Calculated properties

* tetragonal Nb₂Ag (space group P4/nmm, tetragonal): SevenNet-l3i5 (machine-learned potential) unit cell volume (6 atoms) 109.9 Å³
* cubic CoSiC (space group F-43m, cubic): DFT (LDA) volume of the unit cell (12 atoms) 119.7 Å³